First-principles data

Mg$_{4}$MnTa$_{3}$N$_{8}$ (space group R-3m) was studied in r2SCAN, where its site moments (Mn) equals 3.84 μB.